Within r2SCAN+rVV10 shifted to the HSE06 gap, BaAsSe3 (P21/c) is found to have a refractive index nb at 589 nm of 2.86, an index of refraction at 589 nm along a principal axis tilted 16° from a of 2.88 and a refractive index at 50° from [001] at a wavelength of 589 nm of 2.94.
CsAg2Cl3 (Immm) was studied in r2SCAN+rVV10, where its me* equals 0.38 m0.
MnNi2In3 (P4/mmm) was studied in r²SCAN, where its DOS near EF (about ±0.4 eV) equals 0.481 states/eV per atom and its maximum local spin moment equals 3.805 Bohr magnetons.
Within r²SCAN, C3O2Zr6 (C2/m) is found to have a ΘD (elastic) of 574.7 K.
Within r²SCAN, Sc5Mg2Ir2In (P4/mbm) is found to have an electric field gradient Vzz at Mg of 0.72 ×10²¹ V/m², a Mg quadrupolar asymmetry parameter ηQ of 0.77, a size of the Mg NMR quadrupolar coupling CQ of 3.46 MHz, a Mg NQR frequency ν_NQR (highest line) of 0.951 MHz, an electric field gradient Vzz at In of 7.55 ×10²¹ V/m² and an In quadrupolar asymmetry parameter ηQ of 0.00.
Ag2F6Si (C2/m) was studied in r²SCAN, where its calculated energy gap equals 3.00 eV.
Within r2SCAN shifted to the HSE06 gap, F12Fr2NaRh3 (R-3m) is found to have a refractive index at 589 nm (E ⊥ c) of 1.77 and a c-axis refractive index at 589 nm of 1.68.
Within r2SCAN+rVV10, F2O6P2Sn (P-3) (evaluated at temperature T = 600 K) is found to have a median phonon MFP for thermal transport of 16 nm, a median velocity of the phonons responsible for heat conduction of 3.1 km s⁻¹ and a median relaxation time of heat-carrying phonons of 4.5 ps.
Within strained cells' stresses (r2SCAN+rVV10), AlCuHg2Te4 (I-4) (temperature: 900, bands: hse06, carriers: holes, doping: 19) is found to have a longitudinal elastic constant supplied to AMSET of 76 GPa.
Within r²SCAN, FrLu3F10 (P3m1) is found to have an occupation n_5d per Lu atom of 1.0, a VBM-referenced center of mass of the occupied Lu 5d partial DOS of -2.90 eV, an occupation n_4f per Lu atom of 14, a VBM-referenced center of mass of the occupied Lu 4f partial DOS of -0.43 eV, an occupation n_2p per F atom of 5.6 and a VBM-referenced center of mass of the occupied F 2p partial DOS of -2.15 eV.
Ti3CoNi2 (P-3m1) was studied in r²SCAN, where its local magnetic moment on Co equals -1.48 Bohr magnetons.
SbP2 (C2/m) was studied in r2SCAN+rVV10, where its real part of the relative permittivity at 633 nm equals 12 and its imaginary part of the dielectric function at 633 nm equals 12.
Within r2SCAN+SOC, Br6CaHgK2 (R3) is found to have a hole-band spin splitting of 10 meV, a valence-band spin-splitting constant of 0.15 eV Å and a conduction band spin-splitting energy of 0.00 meV.
Within r²SCAN, AlCaF6Li (LiCAF) is found to have a bulk/shear modulus ratio of 1.91, a longitudinal elastic wave velocity (vl) of 6.50 km s⁻¹, a transverse speed of sound of 3.60 km s⁻¹, a mean sound velocity vm of 4.01 km s⁻¹, a TD of 529 K and a minimum lattice thermal conductivity κ_min of 1.5 W/mK.
Within r²SCAN, AsCoTe (Pmn2_1) is found to have an electric field gradient Vzz at Co of -1.19 ×10²¹ V/m², a Co quadrupolar asymmetry parameter ηQ of 0.96, a size of the Co NMR quadrupolar coupling CQ of 12.1 MHz, a Co NQR frequency ν_NQR (highest line) of 2.33 MHz, an electric field gradient Vzz at As of 20.2 ×10²¹ V/m² and an As quadrupolar asymmetry parameter ηQ of 0.06.
Within r2SCAN+rVV10, C12H14Br2CuN2 (P2_1/c) is found to have an energy above hull (E_hull) of 189 meV/atom, a cohesive energy of the solid of 4.68 eV atom⁻¹ and a D_calc of 2.08 g/cm^3.
As3SbSn2Zn2 (201) (C2) was studied in r2SCAN+rVV10, where its γ_surf equals 0.77 J m⁻².
Within r²SCAN, GeHgRb2Se4 (001) (I-42m) (thickness t = 17.3 Å) is found to have a γ_surf of 0.62 J m⁻².
Mo2Si3Ta (Amm2) was studied in GGA-PBEsol, where its DOS near EF (about ±0.2 eV) equals 0.505 states/eV per atom.
Within r²SCAN, LaNiPtSb2 (P4/nmm) is found to have an ωp of 3.89 eV, a square root of the mean-square Fermi velocity of 6.16 ×10⁵ m/s, a product of resistivity and mean free path of 21.0 ×10⁻¹⁶ Ω m², an ωp,min of 3.23 eV, a plasma frequency along the direction where it is highest of 4.19 eV and an electrical resistivity times electron mean free path (ρ·λ) for transport along the best axis of 17.8 ×10⁻¹⁶ Ω m².
Within r²SCAN, AlNbY (P4/nmm) is found to have an unscreened Drude plasma frequency ħω_p of 3.59 eV, a lowest of the three principal unscreened plasma energies of 2.00 eV, a lowest plasmon excitation energy of 6.70 eV, a solar absorptivity of the opaque material of 44 %, a luminous transmittance T_lum for a 10 nm thin film of 27 % and a spectral width of the hyperbolic regime of 0.00 eV.
Bi2Pt3Se2 (C2/m) was studied in r²SCAN, where its 300 K resistivity of 8-nm-wide square nanowires calculated with the r²SCAN functional equals 93.3 μΩ·cm.
MAX-phase CGaV2 was studied in HISS, where its average volume per atom equals 11.4 Å³ per atom.
Within r2SCAN+rVV10, Nb4SiTe4 (Pbam) (evaluated at temperature T = 600 K) is found to have a median group speed of heat-carrying modes in the direction of best heat conduction of 2.2 km s⁻¹ and a median relaxation time of heat-carrying phonons along the highest-κ direction of 14 ps.